First-principles data

## BaPtPb3 (space group I4mm)
optB88-vdW results
remark: without LO-TO splitting
maximum zone-center phonon frequency (no LO-TO splitting): 126 cm-1

## Ca3Mg2Au3 (space group P-31m), Ca_Au^0, 48-atom host supercell, chemical potentials taken from the elemental phases
DFT (PBEsol) results
defect formation enthalpy ΔH_f: 2.40 eV

## Ag4SiO4 (space group P42/n), electrons
HSE06 + SOC results
thermoelectric power (TEP) at 600 K with doping of 1e+18 per cubic centimetre: -553 uV/K
thermoelectric power (TEP) at 600 K with doping of 1e+19 per cubic centimetre: -356 uV/K
thermoelectric power (TEP) at 600 K with doping of 1e+20 per cubic centimetre: -171 uV/K
thermoelectric power (TEP) at 600 K with doping of 1e+21 per cubic centimetre: -50 uV/K

## tetragonal scheelite BiVO4
DFT (r2SCAN) results
median energy of optical transitions: 5.907 eV

## NaNiHP2O7 (space group P-1)
r2SCAN+U results
energy separation to the next valence band of the same spin: 0.04 eV

## Cs2LiMo3F12 (space group R-3m)
r2SCAN+U results
average QTAIM atomic volume of Cs: 39.4 Å³
average QTAIM atomic volume of Li: 3.0 Å³
average QTAIM atomic volume of Mo: 12.9 Å³
average QTAIM atomic volume of F: 15.5 Å³

## Y3AlO6 (space group Cmc21), N_O, on the 4a site, fractional coordinates 0, 0.45, 0.71
r2SCAN with HSE06 band edges results
number of unpaired spins in charge state +2: 1
number of unpaired spins in charge state +1: 0.00
number of unpaired spins in charge state 0: 1
number of unpaired spins in charge state -1: 0.00

## SrMnSi2O6 (space group C2/c), at 600 kelvin
r2SCAN+U results
lattice thermal conductivity: 2.6 W/m-K
lattice contribution to thermal conductivity in the isotopically pure limit: 2.6 W/m-K
lattice thermal conductivity at a grain size of 100 nm: 2.3 W/m-K
phonon thermal diffusivity: 0.85 mm²/s
isochoric volumetric heat capacity: 3.03 MJ/(m³ K)
heat-capacity-weighted relative anharmonic linewidth (% of phonon frequency): 3.9

## BaHgSe2 (space group Pmc21), La on Hg's site, site 2b at 0.5 0.14 0.51, in the growth that favours it most
r2SCAN+rVV10 with HSE06 band edges results
remark: further charges may be stable
E_f(q = +1, E_F = E_VBM): 0.15 eV

## W10GeSi5 (space group I422)
DFT (r2SCAN) results
reflectivity at 450 nm: 51 %
reflectivity at 550 nm: 51 %
reflectivity at 633 nm: 57 %
reflectivity at 650 nm: 57 %

## LaYTe3 (space group Cmcm)
r2SCAN+rVV10 results
√⟨u_a²⟩ of La at 298 K: 0.087 Å
La rms displacement from equilibrium along b, ⟨u_b²⟩^(1/2), at 298 K: 0.117 Å
root-mean-square displacement of lanthanum along the c axis at 298 K: 0.120 Å
√⟨u_a²⟩ of Y at 298 K: 0.099 Å
Y rms displacement from equilibrium along b, ⟨u_b²⟩^(1/2), at 298 K: 0.103 Å
root-mean-square displacement of yttrium along the c axis at 298 K: 0.099 Å

## Co3PtN (space group Pm-3m)
DFT (r2SCAN) results
cobalt electric field gradient (V_zz): 1.41 ×10²¹ V/m²
η_Q(Co): 0.00
magnitude of C_Q(Co): 14.4 MHz
highest NQR transition frequency for Co: 3.08 MHz
platinum electric field gradient (V_zz): 0.00 ×10²¹ V/m²
nitrogen electric field gradient (V_zz): 0.00 ×10²¹ V/m²

## stannite Cu2ZnSiTe4 (space group I-42m), self-trapped electron
r2SCAN+rVV10 results
remark: no self-trapped carrier was found
trapping energy E_trap: 0.00 eV

## Sr2ScPd4Ge3 (space group P-4m2)
DFT (r2SCAN) results
absorptive part of the interband relative permittivity at 0.5 eV: 66
absorptive part of the interband relative permittivity at 0.75 eV: 46
absorptive part of the interband relative permittivity at 1 eV: 30
absorptive part of the interband relative permittivity at 1.25 eV: 22
absorptive part of the interband relative permittivity at 1.5 eV: 18
absorptive part of the interband relative permittivity at 2 eV: 10

## Ag4SnF10 (space group I4/m)
DFT (r2SCAN) results
calculated band gap E_g: 0.00 eV

## Sc6PdSb2 (space group P-62m)
DFT (r2SCAN) results
absorptive part of the interband relative permittivity at 0.5 eV: 38
absorptive part of the interband relative permittivity at 0.75 eV: 33
absorptive part of the interband relative permittivity at 1 eV: 29
absorptive part of the interband relative permittivity at 1.25 eV: 28
absorptive part of the interband relative permittivity at 1.5 eV: 20
absorptive part of the interband relative permittivity at 2 eV: 11

## TiFePt2 (space group P4/mmm), (221)-oriented surface
DFT (r2SCAN) results
work function: 4.49 eV

## α-quartz GeO2, at 600 kelvin
DFT (r2SCAN) results
median velocity of phonons carrying heat along the worst-conducting direction: 1.8 km/s
median τ of heat-carrying phonons along the direction of lowest κ: 4.4 ps

## R-3m PtCoO2 (0001)/P63/mmc Co (0001)
r2SCAN+rVV10 results
ideal work of separation: 5.71 J m⁻²
shortest interatomic distance across the interface: 2.38 Å
contact potential difference V_CPD: 0.05 eV

## MgAl28O42 (space group P3)
GW (G0W0@r2SCAN) results
calculated band gap E_g: 3.34 eV

## LaNiGe2 (space group Cmmm)
DFT (r2SCAN) results
small-sphere absorption in water over the 400–700 nm range: 18 μm²/μm³
small-sphere absorption in water over the 700–1350 nm range: 5.5 μm²/μm³

## Ba2Cu(AsO4)2 (space group C2/m)
DFT (r2SCAN) results
calculated band gap E_g: 1.87 eV

## Ti4GaC2S (space group P-6m2), Zn substituting for Ga, 1 in 4
TASK results
electronic DOS in a window of about ±0.4 eV centered on the Fermi energy: 0.334 states/eV per atom

## K2UO4 (space group I4/mmm), Ba_K, in the growth environment that most promotes this defect
r2SCAN with HSE06 band edges results
remark: further charges may be stable
E_f(q = +1, E_F = E_VBM): -2.63 eV

## Sr2SiS4 (space group P21/m), (011)-oriented surface, top layer SrS, then S
DFT (r2SCAN) results
out-of-plane displacement of outer sulfur atoms (positive away from the slab centre): -0.03 Å
out-of-plane displacement of outer strontium atoms (positive away from the slab centre): -0.44 Å

## HoNi2Ge2 (space group I4/mmm), (101)-oriented surface, top layer Ho, then Ni and, on the other side, top layer Ni, then Ge
DFT (r2SCAN) results
average surface energy of the two slab faces: 1.65 J m⁻²
mean direction-averaged surface stress (tensile positive): 0.7 N/m

## C33H20 (space group I-4)
r2SCAN+rVV10 results
n-type DOS effective mass: 6.1 mₑ
effective density of states at the conduction band edge at 300 K: 3.8e+20 cm⁻³
spacing of the two lowest CBs: 0.18 eV
hole eff. mass: 5.1 mₑ
valence band DOS mass: 15 mₑ
effective DOS N_v (T = 300 K): 1.5e+21 cm⁻³

## P63/mmc InSe (0001) grown on P4mm BaTiO3 (100)
r2SCAN+rVV10 with HSE06 band edges results
hole barrier from the film into the substrate: 1.56 eV
electron barrier from the substrate into the film: -0.604 eV

## Nb4C2AsP (space group P-6m2)
DFT (r2SCAN) results
phosphorus electric field gradient (V_zz): -1.44 ×10²¹ V/m²
η_Q(P): 0.00

## Ba2PdO3 (space group Immm)
HSE06 + SOC results
Seebeck coefficient S of the undoped material at 900 K: -692 uV/K

## BaIrAl3 (space group Pm-3m)
DFT (r2SCAN) results
absorptive part of the interband relative permittivity at 0.5 eV: 20
absorptive part of the interband relative permittivity at 0.75 eV: 16
absorptive part of the interband relative permittivity at 1 eV: 13
absorptive part of the interband relative permittivity at 1.25 eV: 11
absorptive part of the interband relative permittivity at 1.5 eV: 9.5
absorptive part of the interband relative permittivity at 2 eV: 12

## C5H10ErNO8 (space group P21)
r2SCAN and r2SCAN+rVV10 results
ω_LO,max: 3268 cm-1